Computed values

Within r2SCAN with HSE06 band edges, Mo on Li's site in ferroelectric LiTaO3 (space group R3c) (in the growth that favours it most) (remark: further charges may be stable) is found to have a ΔEf(q = +5) with the Fermi energy at the VBM of -14.71 eV, a ΔEf(q = +4) with the Fermi energy at the VBM of -12.16 eV, a ΔEf(q = +3) with the Fermi energy at the VBM of -9.36 eV, a ΔEf(q = +2) with the Fermi energy at the VBM of -6.23 eV, a ΔEf(q = +1) with the Fermi energy at the VBM of -2.03 eV and a ΔEf(q = 0) with the Fermi energy at the VBM of 2.44 eV.
CsRbHOCl (space group P1) (-0.75% biaxial strain in the (001) plane) was studied in evGW0@r2SCAN, where its theoretical smallest direct gap equals 6.108 eV.
BaNi3 (space group R-3m) was studied in MS-PBEl, where its near-Fermi-level density of states (DOS, window half-width ≈ 0.4 eV) equals 1.016 states/eV per atom.
Ni3Pt2Ga8 (space group Cmmm) was studied in r2SCAN, where its intensity reflection coefficient at 450 nm equals 48 %, its intensity reflection coefficient at 550 nm equals 51 %, its intensity reflection coefficient at 633 nm equals 59 % and its intensity reflection coefficient at 650 nm equals 62 %.